First-principles data

* VPt₃ in Pm3̄m, Sr replacing vanadium, 1 out of 8: DFT-HSE06 mean density of states in a window of roughly ±0.4 eV centred on E_F 0.532 states/eV per atom, spin polarisation near the Fermi level 44.11 %, maximum site-projected spin moment 1.869 μB
* Sr₂IrPt₃Sb₄ in P4̄m2: DFT-r2SCAN imaginary part of the interband dielectric function at 0.5 eV 39, imaginary part of the interband dielectric function at 0.75 eV 32, imaginary part of the interband dielectric function at 1 eV 27, imaginary part of the interband dielectric function at 1.25 eV 23, imaginary part of the interband dielectric function at 1.5 eV 20, imaginary part of the interband dielectric function at 2 eV 11
* C₁₁H₉Cl₂N₃O in P1̄: r2SCAN+rVV10 energy above the ground-state hull 343 meV/atom, cohesive energy E_c 4.93 eV atom⁻¹, calculated density 1.59 g cm⁻³
* lead(II) oxide in Pmn2₁: r2SCAN+rVV10 electron effective mass m* 0.33 m_e
* FrMn2O4 in P-1: r2SCAN+U hole effective mass at 17° from the b axis 1.3 m_e, m* of holes at 18° from the normal to (100) 2.4 m_e, hole effective mass at 3° from the c* axis 48 m_e
* Zr₂Mo₃Al in R3̄m: DFT-PBEsol lowest zone-centre optic mode frequency (negative when imaginary) 151.0 1/cm, 300 K lattice-scattering resistivity in the basal plane 19.10 micro-ohm cm, phonon-limited electrical resistivity ρ_c at 300 K 35.47 micro-ohm cm, electron-phonon coupling constant λ 0.474, electron mean free path λ (300 K) 4.604 nm
* Fe₂Co in I4/mmm: DFT-r2SCAN magnetisation μ_0M 2.51 T, spin polarization P at the Fermi energy -14 % [expt.: Fe2Co (phase not stated): saturation magnetisation 2.43 T (298 K, saturation induction, approximate composition)]
* ordered Ga₀.₇₅Al₀.₂₅P in I4̄2m, Al hopping between interstitial positions, ion charge: 3, path: the easiest that leads in all three directions: r2SCAN on a learned potential's paths activation energy for migration in all three dimensions 1.27 eV